Crystal	Space group	Functional	Energy above hull (E_hull) [meV per atom]	Atomization energy per atom [eV per atom]	DOS at E_F [per eV per atom]	Unrenormalised electronic heat capacity coefficient [mJ/(mol K²)]	Mass per unit volume [g cm⁻³]	Formation energy E_f calculated with spin–orbit coupling (SOC) [eV per atom]
orthorhombic PtHfSi	No. 62	r2SCAN	0.0	6.73	0.07	0.48	13.9	-1.153